Simulation summary

LiMn(SO4)(OH) (space group P2_1/c, monoclinic) / r2SCAN+U shifted to the HSE06 gap / index of refraction at 589 nm for light polarized 15° from the c-axis 1.63 / b-axis refractive index at 589 nm 1.65 / n(589 nm) at 35° from the a axis 1.65
Sn3Te2I2 (space group C2/m, monoclinic) / r2SCAN+rVV10 shifted to the HSE06 gap / b-axis refractive index at 589 nm 5.13 / index of refraction at 589 nm for light polarized 41° from the c-axis 4.60 / n(589 nm) at 32° from the a axis 5.82
Rb2LiGa3F12 (space group R-3m) / r2SCAN shifted to the HSE06 gap / index of refraction at 589 nm for light polarized perpendicular to the c-axis 1.42 / refractive index nc at 589 nm 1.43
ZnGa2Te3Se (space group P1, triclinic) / r2SCAN+rVV10 shifted to the HSE06 gap / index of refraction at 589 nm along a principal axis tilted 54° from b 3.23 / index of refraction at 589 nm along a principal axis tilted 41° from b 3.40 / index of refraction at 589 nm for light polarized 42° from the c-axis 3.49
KMnScF6 (space group P-31c, trigonal) / r2SCAN+U shifted to the HSE06 gap / index of refraction at 589 nm for light polarized perpendicular to the c-axis 1.44 / refractive index nc at 589 nm 1.41
C10H13N5O4 (space group P2_1, monoclinic) / r2SCAN+rVV10 shifted to the HSE06 gap / n(589 nm) at 5° from the a axis 1.62 / b-axis refractive index at 589 nm 1.68 / principal refractive index at 589 nm (axis nearly normal to the ab plane) 1.86
SrEu2I6 (space group P-31m, trigonal) / r2SCAN+rVV10 shifted to the HSE06 gap / index of refraction at 589 nm for light polarized perpendicular to the c-axis 1.89 / refractive index nc at 589 nm 1.86
Na3AlSb2 (space group Ibam, orthorhombic) / r2SCAN+rVV10 shifted to the HSE06 gap / n (E ∥ a, λ = 589 nm) 3.98 / b-axis refractive index at 589 nm 3.60 / refractive index nc at 589 nm 4.04
Na5SnAs3 (space group P21/c) / r2SCAN shifted to the HSE06 gap / b-axis refractive index at 589 nm 3.29 / index of refraction at 589 nm for light polarized 52° from the c-axis 3.59 / n(589 nm) at 21° from the a axis 3.85
TlPbMnBr5 (space group C2/c, monoclinic) / r2SCAN+U+rVV10 shifted to the HSE06 gap / principal refractive index at 589 nm (axis nearly normal to the ab plane) 2.06 / n(589 nm) at 9° from the a axis 2.08 / b-axis refractive index at 589 nm 2.12
Ra2MnBr6 (space group P21/c) / r2SCAN+U+rVV10 shifted to the HSE06 gap / n(589 nm) at 15° from the a axis 1.89 / b-axis refractive index at 589 nm 1.91 / index of refraction at 589 nm for light polarized 20° from the c-axis 1.91
Ag3ZnF7 (space group Cm, monoclinic) / r2SCAN shifted to the HSE06 gap / n(589 nm) at 47° from the a axis 0.00 / index of refraction at 589 nm for light polarized 23° from the c-axis 2.12 / b-axis refractive index at 589 nm 2.41